Pb2CSn (Ama2), (001) in-plane biaxial strain of +1.5%, no out-of-plane cell relaxation by PET-OMAD-S (machine-learned potential) => energy difference ΔE with respect to the unstrained lattice 3.264 meV atom⁻¹, ⟨σ_∥⟩ (tension positive) 1.269 GPa
CoSrGe (Pnma) by r2SCAN => electron effective mass m_n* (density of states) 3.9 m₀, effective conduction band density of states (300 K) 1.9e+20 cm^-3, separation between the lowest conduction band and the next one of the same spin 0.08 eV, hole eff. mass 3.2 m₀, DOS effective mass m*_DOS (holes) 5.4 m₀, 300 K effective density of valence-band states N_V 3.1e+20 cm^-3
C7H12N4O3S (P21) by r2SCAN+rVV10 => zz component of the S electric-field-gradient tensor in its principal axis system -2.32 ×10²¹ V/m², sulfur electric field gradient (EFG) asymmetry parameter 0.53, unsigned quadrupole coupling constant (QCC) of S 3.90 MHz, highest pure quadrupole resonance frequency of sulfur 2.04 MHz
Ga4ZnPt2 (R-3m) by r2SCAN => mean Bader charge on platinum atoms -1.32 e, mean Bader charge on zinc atoms 0.30 e, mean Bader charge on gallium atoms 0.58 e
PdNb3 (Pm-3n), neutral Nb-site vacancy, supercell of 32 atoms by r2SCAN => avg. 1NN radial relaxation around the defect (+ outward, − inward) -0.020 Å, max. displacement of host atoms 0.090 Å
InCu4Mn (P63mc), (10-10) facet, film thickness 4.2 Å by PET-OMat-S (machine-learned potential) => E_surf 1.19 J/m²
polar orthorhombic hafnium(IV) oxide (Pca21), substitutional Ti on the Hf site paired with substitutional Al on the Hf site by r2SCAN (remark: Al_Hf–Ti_Hf(-8) may not be converged; some electrons of Al_Hf–Ti_Hf(-8) may be the host's own) => transition level (3−/8−) above E_v 5.12 eV
Pd3CaB (Pm-3m) by HISS => average DOS within approximately ±0.2 eV of the Fermi level 0.539 states/eV per atom, elastic stiffness constant C11 164.9 GPa, elastic stiffness constant C12 113.3 GPa, elastic stiffness constant C44 -16.34 GPa
GaSc2Sr2BaLiAs2O5 (I-4m2), (103) facet by r2SCAN (remark: may be polar) => E_surf 0.97 J/m²
IrAlO3 (C2/m) by r2SCAN => volume 10.8 A^3/atom
Ga2PdCo2IrMn2 (Fmm2) by MACE-MPA-0 (machine-learned potential) => B_0 182 GPa
SnCoCaO4 (Imma) by r2SCAN+U => max. atomic-sphere spin moment m_s 2.63 Bohr magnetons, energy of the lowest competing magnetic order relative to the lowest altermagnetic order -2.5 meV per magnetic atom